{"compound": "BaSrCeCrO6", "space_group": "P1", "method": "r2SCAN+U", "hull distance [meV per atom]": 77, "crystallographic density Dx [g/cm3]": 6.07}